orthorhombic ordered Na0.5Li0.5YF4 (Cmcm, orthorhombic), CB electrons / r2SCAN + spin-orbit coupling / Seebeck coefficient (1e+18 cm⁻³ doping, 300 K) -439 μV/K / Seebeck coefficient (1e+19 cm⁻³ doping, 300 K) -246 μV/K / Seebeck coefficient (1e+20 cm⁻³ doping, 300 K) -87 μV/K / Seebeck coefficient (1e+21 cm⁻³ doping, 300 K) -17 μV/K
wurtzite-stannite Cu2CdSiS4, CB electrons / HSE06 + spin-orbit coupling / Seebeck coefficient (1e+18 cm⁻³ doping, 300 K) -311 μV/K / Seebeck coefficient (1e+19 cm⁻³ doping, 300 K) -135 μV/K / Seebeck coefficient (1e+20 cm⁻³ doping, 300 K) -37 μV/K
orthorhombic BaMg2Se3 (Immm, orthorhombic), p-type conduction / HSE06 + spin-orbit coupling / Seebeck coefficient (1e+18 cm⁻³ doping, 300 K) 400 μV/K / Seebeck coefficient (1e+19 cm⁻³ doping, 300 K) 211 μV/K / Seebeck coefficient (1e+20 cm⁻³ doping, 300 K) 72 μV/K / Seebeck coefficient (1e+21 cm⁻³ doping, 300 K) 74 μV/K
rhombohedral Ag3Sc3ZrS8 (R-3m, rhombohedral), CB electrons / HSE06 + spin-orbit coupling / Seebeck coefficient (1e+18 cm⁻³ doping, 300 K) -595 μV/K / Seebeck coefficient (1e+19 cm⁻³ doping, 300 K) -399 μV/K / Seebeck coefficient (1e+20 cm⁻³ doping, 300 K) -220 μV/K / Seebeck coefficient (1e+21 cm⁻³ doping, 300 K) -104 μV/K
orthorhombic YOF (Pnma, orthorhombic), CB electrons / HSE06 + spin-orbit coupling / Seebeck coefficient (1e+18 cm⁻³ doping, 300 K) -413 μV/K / Seebeck coefficient (1e+19 cm⁻³ doping, 300 K) -222 μV/K / Seebeck coefficient (1e+20 cm⁻³ doping, 300 K) -76 μV/K / Seebeck coefficient (1e+21 cm⁻³ doping, 300 K) -58 μV/K
monoclinic BiSb7Te12 (C2/m, monoclinic), p-type conduction / HSE / Seebeck coefficient (1e+18 cm⁻³ doping, 300 K) 257 μV/K / Seebeck coefficient (1e+19 cm⁻³ doping, 300 K) 140 μV/K / Seebeck coefficient (1e+20 cm⁻³ doping, 300 K) 114 μV/K / Seebeck coefficient (1e+21 cm⁻³ doping, 300 K) 28 μV/K
K2ZrGe2O7 (C2/c), electrons / r2SCAN + spin-orbit coupling / Seebeck coefficient (1e+18 cm⁻³ doping, 300 K) -407 μV/K / Seebeck coefficient (1e+19 cm⁻³ doping, 300 K) -216 μV/K / Seebeck coefficient (1e+20 cm⁻³ doping, 300 K) -72 μV/K / Seebeck coefficient (1e+21 cm⁻³ doping, 300 K) -41 μV/K
RbAsO2 (Pbcm), holes / HSE06 + spin-orbit coupling / Seebeck coefficient (1e+18 cm⁻³ doping, 300 K) 733 μV/K / Seebeck coefficient (1e+19 cm⁻³ doping, 300 K) 535 μV/K / Seebeck coefficient (1e+20 cm⁻³ doping, 300 K) 338 μV/K / Seebeck coefficient (1e+21 cm⁻³ doping, 300 K) 153 μV/K